Calculations on p-type conduction in potassium thiobenzoate (space group C2/c, no. 15) with r2SCAN with spin–orbit coupling (remark: The holes are so heavy that they may hop rather than move in bands, which the calculation assumes) yield a thermoelectric power (TEP) at 300 K with doping of 1e+18 per cubic centimetre of 763 uV/K, a thermoelectric power (TEP) at 300 K with doping of 1e+19 per cubic centimetre of 564 uV/K, a thermoelectric power (TEP) at 300 K with doping of 1e+20 per cubic centimetre of 365 uV/K and a thermoelectric power (TEP) at 300 K with doping of 1e+21 per cubic centimetre of 160 uV/K.
With HSE06 with spin–orbit coupling, we obtain for p-type conduction in ordered Zr0.5Ti0.5O2 (space group P2/c, no. 13) a thermoelectric power (TEP) at 300 K with doping of 1e+18 per cubic centimetre of 670 uV/K, a thermoelectric power (TEP) at 300 K with doping of 1e+19 per cubic centimetre of 472 uV/K, a thermoelectric power (TEP) at 300 K with doping of 1e+20 per cubic centimetre of 280 uV/K and a thermoelectric power (TEP) at 300 K with doping of 1e+21 per cubic centimetre of 123 uV/K.